Simulation summary

Ba8CuIn2 (space group C2/m) by r2SCAN -> unit cell volume 991.3 Å³, number of atoms in the cell 22
Cd (space group P-3m1) by r2SCAN -> unit cell volume 110.9 Å³, number of atoms in the cell 5